Simulation summary

formula & space group & functional & charge-current spin polarization P_j [%] \\
\hline
Rb₂Cr₃MoF₁₂ & No. 12 & r²SCAN+U & 100 \\
Sr₃LaBi₄Cu₂O₁₂ & No. 1 & r²SCAN+U+rVV10 & 0.0 \\